crystal  space group  system  functional  remark  result
BaGe2O5  Cmce  C on O's site, site 8f at 0 0.17 0.4  HSE  -  (4+/2+) transition level above the valence band 2.30 eV; (4+/2+) transition level below the conduction band 1.61 eV
monoclinic hafnium(IV) oxide  -  substitutional N on the O site  PBE0  N_O(+5) may not be converged  (5+/4+) transition level above the valence band 0.91 eV
Sr₆CaZrB₆O₁₈  R3̄  substitutional Be on the B site  HSE  -  (1+/1-) transition level above the valence band 1.50 eV; (1+/1-) transition level below the conduction band 4.58 eV
Sr4BiI5  C2/m  interstitial Bi  r2SCAN+rVV10 with HSE06 band edges  further charges may be stable  (2+/1+) double donor level above the valence band 0.57 eV; (2+/1+) double donor level below the conduction band 1.42 eV; (1+/1-) transition level above the valence band 0.67 eV; (1+/1-) transition level below the conduction band 1.31 eV; (1-/3-) transition level above the valence band 1.77 eV; (1-/3-) transition level below the conduction band 0.21 eV
α-quartz silicon(IV) oxide  P3₂21  F interstitial  PBE0  F_i(+1) can rearrange into a lower defect; F_i can rearrange into a lower defect  (1+/0) donor level above the valence band 1.27 eV
Au₂Sr₄BaO₈  I4/mmm  O vacancy  r2SCAN with HSE06 band edges  further charges may be stable  (2+/1+) double donor level above the valence band 0.35 eV; (2+/1+) double donor level below the conduction band 2.66 eV; (1+/0) donor level above the valence band 1.37 eV; donor ionization energy (1+/0) 1.65 eV
HfBaSi₃O₉  P6̄c2  H interstitial  HSE  -  (1+/1-) transition level above the valence band 4.24 eV; (1+/1-) transition level below the conduction band 2.23 eV
rhombohedral SbI3  R-3  Zr on Sb's site  r2SCAN+rVV10 with HSE06 band edges  -  (2-/3-) triple acceptor level above the valence band 2.37 eV; (2-/3-) triple acceptor level below the conduction band 0.24 eV